DFT results

HSE06+BSE predicts that Lu2HfO5 (space group C2/c) (remark: doubtful) has a binding energy of the lowest direct exciton of 0.610 eV and a refractive index at 589 nm with excitons of 2.057.